DFT results

Q: What does r2SCAN give for CaYCuSi3 (Fmmm)?
A: The ρλ figure of merit along the worst transport axis is 34.1 ×10⁻¹⁶ Ω m².

Task: estimate the r2SCAN result for La2Pt8Sn (Amm2).
Answer: ρλ figure of merit along the worst transport axis 28.3 ×10⁻¹⁶ Ω m²

Task: estimate the r2SCAN+rVV10 result for NbNiS2 (P21/c).
Answer: ρλ figure of merit along the worst transport axis 728 ×10⁻¹⁶ Ω m²

Q: What does r2SCAN give for Y8IrGa2 (C2/m)?
A: The ρλ figure of merit along the worst transport axis is 49.3 ×10⁻¹⁶ Ω m².

Task: estimate the r2SCAN result for NiCuAu6 (I4/mmm).
Answer: ρλ figure of merit along the worst transport axis 10.0 ×10⁻¹⁶ Ω m²

Task: estimate the r2SCAN+rVV10 result for La4GeBi2 (I-42d).
Answer: ρλ figure of merit along the worst transport axis 61.9 ×10⁻¹⁶ Ω m² and spin polarization of the current 28 %

Q: What does r2SCAN give for TiNb6V (Cmmm)?
A: The ρλ figure of merit along the worst transport axis is 8.90 ×10⁻¹⁶ Ω m² and the spin polarization of the current is -12 %.

Task: estimate the r2SCAN result for CaRh3As2 (C2/m).
Answer: ρλ figure of merit along the worst transport axis 94.7 ×10⁻¹⁶ Ω m²

Task: estimate the r2SCAN result for Sc2AuZn (Pmmn).
Answer: ρλ figure of merit along the worst transport axis 73.5 ×10⁻¹⁶ Ω m²

Task: estimate the r2SCAN result for Ag6ZnGa8 (R-3).
Answer: ρλ figure of merit along the worst transport axis 21.0 ×10⁻¹⁶ Ω m²

Task: estimate the r2SCAN+U result for Ce7O12 (R-3).
Answer: ρλ figure of merit along the worst transport axis 168 ×10⁻¹⁶ Ω m² and spin polarization of the current 100 %

Task: estimate the r2SCAN result for CaScB4 (P6/mmm).
Answer: ρλ figure of merit along the worst transport axis 134 ×10⁻¹⁶ Ω m²